| Crystal | Space group | System | Functional | Remark | Result |
|---|---|---|---|---|---|
| PtAsSe4 | C2/m | - | r2SCAN+rVV10 | - | density of electronic states at εF 0.43 per eV per atom |
| SrGe2P2 | P42mc | - | r2SCAN | signs depend on the cell's orientation | piezo constant e15 -0.14 C/m2; piezo constant e31 -0.04 C/m2; piezo constant e33 0.06 C/m2 |
| monoclinic CsAg2BrCl2 | P21/m | - | r2SCAN+rVV10 | - | electric field gradient Vzz at Cs 3.56 ×10²¹ V/m²; asymmetry parameter η of the Cs EFG tensor 0.84; Cs quadrupolar coupling constant CQ (absolute value) 0.295 MHz; highest-frequency Cs NQR line 0.058 MHz; electric field gradient Vzz at Ag 5.37 ×10²¹ V/m²; asymmetry parameter η of the Ag EFG tensor 0.74 |
| trigonal NaTlCeF6 | P-31c | - | r2SCAN | - | cerium 4f occupation number per atom 0.8; occupied Ce 4f band centre relative to the VBM -2.14 eV; fluorine 2p occupation number per atom 5.5; occupied F 2p band centre relative to the VBM -2.36 eV |
| orthorhombic HfP2S6 | Fdd2 | hole transport | r2SCAN with spin–orbit coupling | - | maximum power factor divided by relaxation time at 300 K 13 ×10¹⁰ W/(m K² s); maximum power factor divided by relaxation time at 600 K 16 ×10¹⁰ W/(m K² s); maximum power factor divided by relaxation time at 900 K 17 ×10¹⁰ W/(m K² s) |
| hexagonal Ca5P3H | P63/mcm | - | r2SCAN with spin–orbit coupling | - | energy separation of the spin-split valence bands 0.00 meV; valence-band spin-splitting constant 0.00 eV Å; spin splitting of the conduction band 0.00 meV; SOC-induced spin-splitting parameter α (conduction band) 0.00 eV Å |
| CdSiN2 | I-42d | - | r2SCAN | - | vibrational contribution to the free energy at 50 K 86 meV per atom; vibrational contribution to the free energy at 100 K 85 meV per atom; vibrational contribution to the free energy at 200 K 77 meV per atom; vibrational contribution to the free energy at 298 K 63 meV per atom; vibrational contribution to the free energy at 600 K -11 meV per atom; vibrational contribution to the free energy at 1000 K -162 meV per atom |
| orthorhombic C10H13Br2N | Fdd2 | - | r2SCAN+rVV10 | - | hull distance 186 meV per atom; cohesive energy of the solid 4.50 eV per atom; crystal density 1.89 g/cm^3 |
| FrMo(SO4)2 | P-3 | - | r2SCAN+U | - | average Bader volume per Fr atom 41.0 Å^3; average Bader volume per Mo atom 12.6 Å^3; average Bader volume per S atom 3.5 Å^3; average Bader volume per O atom 16.0 Å^3 |
| tetragonal ordered InAs0.875Sb0.125 | P-4m2 | titanium on the indium site (next to 3 As and 1 Sb), substituted fraction x = 1/16 | r2SCANh | doubtful | calculated largest energy gap near the Fermi level 0.625 eV |
| monoclinic CaMg3Si4O12 | C2 | - | r2SCAN | - | elastic stiffness constant C11 202 GPa; elastic stiffness constant C12 66.8 GPa; elastic stiffness constant C13 52.3 GPa; elastic stiffness constant C22 161 GPa; elastic stiffness constant C23 63.6 GPa; elastic stiffness constant C33 289 GPa |
| trigonal AgScSe2(0001) on cubic Ge(100), lattice match 2 | - | - | r2SCAN+rVV10 | - | minimum distance across the interface d_min 2.56 Å; interfacial dipole -0.885 eV |